Computed values

When ZnInSnCl₅ (space group C2/c, No. 15) is calculated with r2SCAN+rVV10 shifted to the HSE06 gap, the direct-transition absorption onset at α = 1 × 10⁴ cm⁻¹ is 3.93 eV, the theoretical absorption onset energy minus bandgap is 0.16 eV, the direct-transition absorption onset at α = 10 × 10⁴ cm⁻¹ is 4.14 eV, the direct optical absorption coefficient α at λ = 589 nm is 0.00 per μm and the ideal solar cell efficiency η (thickness L = 0.5 μm, direct absorption) is 0.1 %.
When Sr₃TeO₄I₂ (space group Amm2, No. 38) is calculated with r2SCAN, the formation enthalpy is -2.33 eV/atom.
We ran r2SCAN on Y₃Mg₄Ni₄ (space group Immm, No. 71) and found that its interband contribution to ε_2 at 0.5 eV is 89, its interband contribution to ε_2 at 0.75 eV is 66, its interband contribution to ε_2 at 1 eV is 41, its interband contribution to ε_2 at 1.25 eV is 30, its interband contribution to ε_2 at 1.5 eV is 27 and its interband contribution to ε_2 at 2 eV is 16.
We ran r2SCAN+U on Ba2FeCrO5 (space group Imma) and found that its cell volume per atom is 14.4 Å3/atom.
We ran r2SCAN+rVV10 on zincblende InP (space group F4̄3m, No. 216) and found that its modulus of rigidity is 34 GPa and its Young's modulus E is 88 GPa. As measured, InP (F-43m) has a shear modulus of 34 GPa and a Young's modulus of 89 GPa.
We ran r2SCAN+U on BiNiO₃ (space group Pnma, No. 62) and found that its signed distance to the hull of all other phases (positive above) is -10 meV atom⁻¹.
We ran r2SCAN+rVV10 on Ba₂PdPt₃Bi₄ (space group P4̄m2, No. 115) and found that its reflectance dip wavelength is 490 nm and its dip reflectance is 38 %.
We ran r2SCAN on TaFeNi₂ (space group Amm2, No. 38) and found that its net magnetization is 0.37 Bohr magnetons per atom.
When a-Ga₁₉Ge₂₄Te₅₇ is calculated with r2SCAN+rVV10 (remark: a learned potential made the glass), the volumetric mass density is 5.358 g/cc, the elastic modulus is 26.345 GPa, the mean coordination number ⟨r⟩ is 3.057, the bond length averaged over all bonds is 2.684 Å and the formation energy E_f is -0.108 eV/atom.
We ran r2SCAN on Fr2Be3S4 (space group Ibam) and found that its E above hull is 0.0 meV atom⁻¹, its ρ_calc is 4.91 g/cc and its SOC-corrected formation energy is -1.235 eV/atom.
We ran PBEsol on YZn₄Ag (space group F4̄3m, No. 216) (remark: without LO-TO splitting) and found that its highest-frequency Γ mode without LO–TO splitting is 253 cm⁻¹.
When NaEuTi2O6 (space group Pmn21) is calculated with r2SCAN, the number of 5d electrons per europium atom in filled states is 1.1, the VBM-referenced center of mass of the occupied Eu 5d partial DOS is -2.94 eV, the number of 4f electrons per europium atom in filled states is 6.2, the VBM-referenced center of mass of the occupied Eu 4f partial DOS is -0.90 eV, the number of 3d electrons per titanium atom in filled states is 2.0 and the VBM-referenced center of mass of the occupied Ti 3d partial DOS is -3.25 eV.
We ran HSE06 on Pu(PO₄)F (space group Pnma, No. 62) and found that its theoretical E_g is 2.93 eV.
When a freestanding sheet of PoHgSe₂ (space group C2/m, No. 12) (4-layer slab) is calculated with HSE06+D3, the cleaving energy is 0.39 J m⁻².
We ran r2SCAN with HSE06's shift on amorphous Si20Ge7Se73 (remark: a learned potential made the glass; this method failed a lab check: Tauc gap, between like materials) and found that its theoretical E_g (Tauc) is 1.773 eV.
We ran r2SCAN on MnPd9Ag2 (space group P4/mmm) and found that its Mn local moment is 4.18 μB.
We ran HSE06+D3 on C₁₈H₈Se₄ (space group P2₁/c, No. 14) (lattice parameters set to C₁₈H₈S₄ values) and found that its ⟨d_NN⟩ is 1.287 Å and its mean distance between the selenium site and the 2 closest atoms is 1.870 Å.
When Ba₃Sn₂O₇ (space group Cmmm, No. 65) is calculated with r2SCAN, the static relative permittivity is 21.2.
When Y₃Si₅(1 3 0) (space group Fdd2, No. 43) (top layer Si, then Y₆Si₈) is calculated with r2SCAN, the outward displacement of the outermost Si atoms relative to the slab centre is -0.06 Å.
We ran r2SCAN on YAg₄Al₂ (space group I4/mmm, No. 139) and found that its C11 is 154 GPa, its C12 is 96.0 GPa, its C13 is 54.3 GPa, its C33 is 202 GPa, its C44 is 31.3 GPa and its C66 is 30.3 GPa.
We ran r2SCAN on Ti4CuZnC2 (space group P-6m2) and found that its reflectance dip wavelength is 610 nm and its dip reflectance is 39 %.
We ran HSE06 on ZrCuInAl (space group Pmmm) and found that its formation enthalpy is -0.36 eV/atom.
We ran r2SCAN on Sn7Si (space group R3m) (+0.75% biaxial strain in the (11-20) plane) and found that its lowest optical phonon frequency at Γ (imaginary shown as negative) is 31.72 cm⁻¹.
We ran r2SCAN on 1T-Nb2CS2 (space group P-3m1) and found that its ħΩ_p is 3.8 eV, its root mean square electron velocity on the Fermi surface is 0.57 ×10⁶ m/s, its Allen–Dynes logarithmically averaged phonon energy is 17 meV, its α²F(ω)/ω-weighted RMS phonon energy is 28 meV, its electron-phonon coupling constant λ times mean square phonon energy is 720 meV² and its energy below which phonons contribute 50% of the EPC constant λ is 16 meV.